First-principles data

According to vdW-DF3-opt1, Zr₂Se [P4/nmm, No. 129] has a cell volume (6 atoms) of 125.2 Å³.